Simulation summary

- C12H10Ho2O16 (P-1, #2): r2SCAN+rVV10 (remark: 4f levels left out) calculated derivative of the smallest direct gap with respect to ln V 0.08 eV, bulk modulus (K) 37.3 GPa
- MoPt3 (P4/mmm, #123): r²SCAN lightness in the CIE L*a*b* color space 86, a* value 2, b* value 1, CIE 1976 a,b chroma 2
- Pd6B (C2/c, #15): r²SCAN shear modulus μ 41.9 GPa, Young's modulus (Y) 116 GPa, Poisson's ratio 0.39, ρ 11 g/cc, bulk modulus (K) 173 GPa, A^U 0.43
- SnSi8C (Cm, #8), (010) slab, slab thickness = 3.7 Å: HISS calculated energy band gap 1.45 eV
- pseudowollastonite-type strontium metasilicate, Al_Si, Wyckoff site 8f, x = 0.12, y = 0.46, z = 0.25, optimal growth conditions for forming this defect: r2SCAN with HSE06 band edges (remark: further charges may be stable) E_f(q = +1, EF = E_VBM) 2.04 eV, E_f(q = 0, EF = E_VBM) 1.38 eV, E_f(q = -1, EF = E_VBM) 3.52 eV
- Ag2HgSiSe4 (I-42m, #121), (001) slab: r²SCAN (remark: may be polar) γ_surf 0.90 J m⁻²
- famatinite (Cu3SbS4), +2% axial strain in the [100] direction: rev-vdW-DF2 electronic DOS in a window of about ±0.2 eV centered on the Fermi energy 0.206 states/eV per atom
- ZrSeS (P2_1/m, #11): r2SCAN+rVV10 root-mean-square displacement of sulfur atoms along a at 298 K 0.092 Å, root-mean-square displacement of sulfur atoms along b at 298 K 0.084 Å, S c-axis RMS displacement at 298 K 0.097 Å
- Li4TiTcO6 (C2, #5): r²SCAN largest on-site spin moment (sphere-integrated) 1.68 Bohr magnetons
- amorphous hafnium-oxygen (33.3 at.% Hf and 66.7 at.% O), Au_i: HSE06 (remark: this method failed its lab check; a learned potential made the glass) standard deviation of the (+3/+2) trap level above EV among sites 0.47 eV, standard deviation of the (+2/+1) trap level above EV among sites 0.24 eV, standard deviation of the (+1/0) trap level above EV among sites 0.31 eV, standard deviation of the (0/-1) trap level above EV among sites 0.48 eV, standard deviation of the (+3/+1) trap level above EV among sites 0.33 eV, standard deviation of the (+1/-1) trap level above EV among sites 0.36 eV
- K6PtF12 (R-3, #148): HSE06 calculated energy band gap 0.00 eV
- Ca2Au3ZnAl4 (P-4m2, #115): r²SCAN ε2 at 3 eV excluding the intraband (Drude) term 7.2, ε2 at 5 eV excluding the intraband (Drude) term 5.4
- LiMnHP2O7 (P-1, #2): r2SCAN+U avg. spin mag. moment per Mn (own + induced) 5 Bohr magnetons
- RhSn4 (I4_1/acd, #142): r²SCAN lightness in the CIE L*a*b* color space 83, a* value 0.00, b* value -1, CIE 1976 a,b chroma 1
- Pd5Ag2Au5 (P-4m2, #115): r²SCAN net magnetization 0.00 μB per atom
- Ni2PdPtTe6 (R3, #146): r²SCAN free-carrier plasma frequency 2.86 eV, rms Fermi velocity ⟨v_F²⟩^(1/2) 4.06 ×10⁵ m/s, λ × ρ0 26.2 ×10⁻¹⁶ Ω m², smallest intraband plasma frequency 2.76 eV, ωp,max 2.91 eV, ρ0λ along the best axis 25.4 ×10⁻¹⁶ Ω m²
- Ag9In2Bi (P4/mmm), neutral C interstitial, 24-atom cell, from the pure elements: HSE06 (remark: doubtful: it includes the strain energy of another functional's geometry) ΔEf 4.23 eV
- MgMnCl4 (R-3m): r2SCAN+U+rVV10 four-phonon contribution to the total scattering rate of heat-carrying phonons at 300 K (BTE, r2SCAN+U) 9.4 %, Λ50 (r2SCAN+U phonon BTE, 300 K) 14.1 nm
- InAl3As4 (Pmmm, #47): HSE06 electronic DOS in a window of about ±0.4 eV centered on the Fermi energy 0.343 states/eV per atom
- Y2AgAuO4 (P-6m2): r²SCAN (remark: signs depend on the cell's orientation) r22^ion -0.10 pm/V
- PdCuAl2 (Fm-3m, #225): r²SCAN shear modulus μ 53 GPa, Young's modulus (Y) 143 GPa
- VW2Mo (Fm-3m, #225): r²SCAN electron occupation of the 3d subshell per vanadium atom 3.9, centre of gravity of the occupied V 3d states with respect to the Fermi energy -1.77 eV, electron occupation of the 5d subshell per tungsten atom 4.9, centre of gravity of the occupied W 5d states with respect to the Fermi energy -2.58 eV, electron occupation of the 4d subshell per molybdenum atom 5.3, centre of gravity of the occupied Mo 4d states with respect to the Fermi energy -2.88 eV
- CeFe2H6 (Cmmm, #65): r²SCAN cell volume per atom 8.5 Å^3/atom
- Ta3W4 (I4/mmm, #139): r2SCAN+SOC electronic DOS in a window of about ±0.2 eV centered on the Fermi energy 0.556 states/eV per atom